Calculated properties

With r2SCAN, we obtain for Ho₂Co₂Ga (Immm) a unit cell volume (10 atoms) of 183.0 Å³.
Calculations on Ac₂Rh₃Zn (R3̄m) with r2SCAN yield a unit cell volume (hexagonal axes, Z = 3) of 364.1 Å³ and a volume per atom of 20.23 Å³.
With r2SCAN, we obtain for CsIF (I4/mmm) a unit cell volume of 421.3 Å³ and a number of atoms in the cell of 12.
With r2SCAN, we obtain for La₃Pt₂Zn₄ (C2/m) a unit cell volume (18 atoms) of 403.7 Å³.